DFT results

[r2SCAN meta-GGA] cubic Nd3Au3Sb4 (neodymium gold antimonide) in I-43d, #220, (110) face (remark: on (110), nearest to Au and Sb): r2SCAN dissociative adsorption energy of CH4 (adjacent fragments) = 0.54 eV
[r2SCAN meta-GGA] orthorhombic La3Pd4Zn4 intermetallic in Immm, #71, (011) face: E_vac − EF = 2.98 eV
[GAM] rhombohedral PbCd6S7 (lead cadmium sulfide) in R3m, #160: calculated band gap Eg = 1.49 eV
[r2SCAN meta-GGA] orthorhombic KCaF3 in Pnma, #62: energy above the convex hull = 1 meV/atom, crystal binding energy relative to isolated atoms = 4.83 eV/atom, density = 2.73 g/cc; vs observed: KCaF3 (Pnma): density = 2.67 g/cm³ (single crystal, laser host, lightly Yb-doped)
[PET-MAD-S 1.6 (machine-learned potential)] orthorhombic Ca2CdCuGa6 intermetallic in C222, #21: highest zone-center phonon frequency of the computed cell = 248.3 cm⁻¹, mixing energy relative to CaCdGa3 and CaCuGa3 in the I-4m2 structure = -1.595 meV/atom
[CAM-B3LYP] rhombohedral CdZn2S2Se in R3m, #160: calculated band gap Eg = 4.64 eV
[r2SCAN meta-GGA] 3R-CaSi2 in R-3m, #166: per-axis rms displacement of Ca atoms from equilibrium at 0 K = 0.051 Å, per-axis rms displacement of Si atoms from equilibrium at 0 K = 0.051 Å
[r²SCAN+U] orthorhombic KVTeO6 in Ima2, #46: magnetic moment per atom = 0.00 μ_B/atom
[r2SCAN meta-GGA] α-FeP4 in P21/c, #14: per-axis rms displacement of Fe atoms from equilibrium at 298 K = 0.051 Å, per-axis rms displacement of P atoms from equilibrium at 298 K = 0.059 Å
[r2SCAN meta-GGA] Mg5Au6Al in Immm: enthalpy of formation = -0.58 eV/atom
[r2SCAN meta-GGA] hexagonal Y3Zr3CuTe2 (yttrium zirconium copper telluride) in P-62m, #189: total spin mag. moment incl. SO coupling = 0.55 μB per formula unit
[r2SCAN meta-GGA] Sr2IrSi2 in C2/m: volume = 23.9 Å³/atom